With band alignment in G0W0 (on r²SCAN's bands), we obtain for the (0001) face of Si<sub>9</sub>C<sub>9</sub>F [P-3m1] a depth of the G0W0 quasiparticle conduction band edge below the vacuum level of 5.93 eV.